First-principles data

Task: estimate the PET-OMat-S (machine-learned potential) result for AgCo$_{4}$MnSe$_{8}$ in F-43m.
Answer: cell volume 1078 Å³ and number of formula units Z 4

Task: estimate the HSE06 result for Fe$_{6}$InGaB in P-6.
Answer: unit cell volume 117.0 Å³ and number of atoms in the cell 9

Task: estimate the MACE-MPA-0 (machine-learned potential) result for Ni4Zn in I4/m.
Answer: unit cell volume (Z = 2) 113.5 Å³ and volume per atom 11.35 Å³

Q: What does PBEsol give for ZnAlBiTe in R3m?
A: The volume of the unit cell (hexagonal axes, 12 atoms) is 359.7 Å³.

Task: estimate the EAM (force field) result for Fe$_{4}$Ni in I4/m.
Answer: unit cell volume 116.7 Å³, number of formula units Z 2 and volume per atom 11.67 Å³

Q: What does PBEsol give for Bi (elemental bismuth) in Fm-3m (remark: doubtful)?
A: The unit cell volume (4 atoms) is 120.9 Å³.

Task: estimate the r²SCAN result for 3R-calcium disilicide in R-3m.
Answer: cell volume (hexagonal axes, 9 atoms) 201.7 Å³ and volume per atom 22.41 Å³

Task: estimate the BEEF-vdW result for GaAl$_{3}$N$_{3}$As in P3m1.
Answer: conventional cell volume 108.5 Å³ and number of atoms in the cell 8